DFT results

r2SCAN+U gives Ba2Co2AlF11 (P32) (remark: the magnetic order is undecided) a largest local moment of 2.60 μ_B, a saturation magnetic polarisation J$_{s}$ of 0.00 T and an energetic preference for ferromagnetism over the lowest-lying alternative ordering of -1 meV per magnetic atom. r2SCAN predicts that cubic Rb$_{4}$CePa$_{3}$O$_{12}$ (Im$\bar{3}$m) has an abs. cross section per particle volume (small sphere in water, 400–700 nm) of 1.8 μm²/μm³ and an abs. cross section per particle volume (small sphere in water, 700–1350 nm) of 2.8 μm²/μm³. r2SCAN with HSE06 band edges gives B at the O position in baddeleyite (ZrO$_{2}$) (Wyckoff 4e, x = 0.43, y = 0.17, z = 0.66) (remark: further charges may be stable) a transition level (+/3+) above E$_{v}$ of 3.60 eV, a transition level (+/3+) below E$_{c}$ of 1.61 eV, a donor ionization energy (0/+) of 0.90 eV, an acceptor ionization energy (-/0) of 4.34 eV, an acceptor level (-/0) below E$_{c}$ of 0.86 eV and a transition level (3-/-) above E$_{v}$ of 4.57 eV. r2SCAN+SOC predicts that holes in Ruddlesden–Popper La$_{2}$Ag$_{2}$Ti$_{3}$O$_{10}$ has a thermopower at 600 K for a doping level of 1e+18 cm⁻³ of 871 μV K⁻¹, a thermopower at 600 K for a doping level of 1e+19 cm⁻³ of 673 μV K⁻¹, a thermopower at 600 K for a doping level of 1e+20 cm⁻³ of 474 μV K⁻¹ and a thermopower at 600 K for a doping level of 1e+21 cm⁻³ of 275 μV K⁻¹. PET-OMat-S (machine-learned potential) predicts that trigonal ScTi$_{3}$Sb$_{2}$P$_{2}$ (P3m1) has a lowest zone-center optical phonon frequency (negative if imaginary) of 87.07 cm-1. r2SCAN+rVV10 predicts that monoclinic KCa$_{2}$PuBr$_{8}$ (P2/m) has a calculated E$_{g}$^dir of 1.10 eV and a calculated energy gap including spin-orbit interaction of 0.92 eV. HSE06 predicts that orthorhombic Ti$_{3}$SnO$_{8}$ (Immm) has an electron Fermi-surface complexity factor calculated with the HSE06 hybrid functional of 1.5, a HSE06 conduction-band effective mass in the light-mass direction of 0.65 m_e, a HSE06 electron effective mass along the heaviest direction of 5.58 m_e, a smallest HSE06 direct gap between the first and second conduction bands near the band edge of 0.18 eV, an assured n-type complexity factor calculated with the HSE06 hybrid functional of 1.5 and an assured electron density-of-states effective mass (HSE06) of 1.24 m_e. HSE06 gives a (110)-oriented surface of cubic MoCr (Pm$\bar{3}$m) (8.4 Å thick layer) a calculated band gap of 0.00 eV. r2SCAN+rVV10 with HSE06 band edges predicts that Fd-3m NdPt2(100) on Fdd2 Ba3P4(110) (remark: this method failed a lab check: a barrier's change between two metals on one substrate; 4f levels left out) has an n-type SBH of 0.24 eV and a p-type SBH of 0.83 eV. r2SCAN+rVV10 predicts that orthorhombic SnSb$_{2}$O$_{7}$ (C222$_{1}$) has a heat of formation of -1.62 eV per atom. PBEsol gives a (100)-oriented surface of monoclinic La$_{2}$Si$_{2}$As$_{2}$P$_{3}$H (P2$_{1}$) a surface energy σ of 0.69 J/m^2. AM05 gives hexagonal LuZrZn$_{6}$ (P$\bar{6}$m2) a calculated band gap of 0.00 eV. PET-OMAD-S (machine-learned potential) predicts that Ge at the Sb position (site 3 of 4) in orthorhombic In$_{3}$GaAl$_{2}$Sb$_{6}$ (Pmm2) (1 of 24 replaced) has a substitution energy of 0.63 eV. r2SCAN+U predicts that hexagonal Fe$_{2}$BP$_{3}$O$_{12}$ (P6$_{3}$/m) (absolute temperature 300 K) has a cutoff frequency for 50% of the phonon heat transport in 100 nm grains of 71 cm-1 and a cutoff frequency for 90% of the phonon heat transport in 100 nm grains of 188 cm-1. r2SCAN gives tetragonal ordered Mg$_{0.5}$Zn$_{0.5}$S (I$\bar{4}$2d) an energy above the convex hull of 27 meV per atom, a cohesive energy of 3.58 eV per atom and a ρ of 3.03 g/cm³. r2SCAN+rVV10 predicts that tetragonal TaAs(001)/orthorhombic PtSi(011) has a shortest nearest-neighbour distance across the interface of 2.58 angstrom. r2SCAN predicts that LaPS (Pnma) has an energy above the convex hull of 0.0 meV per atom, a cohesive energy of 5.33 eV per atom and a ρ of 4.78 g/cm³. r2SCAN predicts that C15 HfCo$_{2}$ has a shear modulus of 90 GPa and an elastic modulus (E) of 233 GPa. r2SCAN+rVV10 gives InGa2I3 (I4/mmm) an in-plane (ab) electron effective mass of 0.32 m_e and an electron effective mass along the c axis of 0.33 m_e. r2SCAN+rVV10 predicts that monoclinic C$_{9}$H$_{6}$O$_{4}$Zn (P2$_{1}$/c) has an average partial charge on zinc by Bader partitioning of 1.40 e, an average partial charge on hydrogen by Bader partitioning of 0.06 e, an average partial charge on carbon by Bader partitioning of 0.36 e and an average partial charge on oxygen by Bader partitioning of -1.26 e. r2SCAN+rVV10 gives tetragonal Ga$_{2}$BiP (I$\bar{4}$2d) a Bi quadrupolar coupling magnitude of 19.2 MHz, a highest ν$_{NQR}$(Bi) of 3.21 MHz, a main component V$_{zz}$ of the EFG tensor at P of 0.73 ×10²¹ V/m² and a (V$_{xx}$ − V$_{yy}$)/V$_{zz}$ at the P site of 0.00. HSE06+SOC gives rock salt LaSb (Fm$\bar{3}$m) a σ/τ at zero doping and T = 300 K of 47 ×10¹⁸ per Ω m s, a σ/τ at zero doping and T = 600 K of 49 ×10¹⁸ per Ω m s and a σ/τ at zero doping and T = 900 K of 51 ×10¹⁸ per Ω m s. r2SCAN+rVV10 gives amorphous B65Si24Al11 oxide (remark: a learned potential made the glass) a mass density of 2.060 g/cm³, an elastic modulus (E) of 34.979 GPa, an avg. CN of cations of 3.397, a mean bond length ⟨d⟩ of 1.490 angstrom and a formation energy per atom (E$_{form}$) of -2.694 eV per atom. r2SCAN+rVV10 predicts that rhombohedral Ga$_{2}$SnPbSe$_{2}$ (R3m) (remark: doubtful: the cells may differ in a second way, such as a distortion that only some of them made, so their differences needn't come from the stated change) has a cell volume per atom of 26.0 Å3/atom.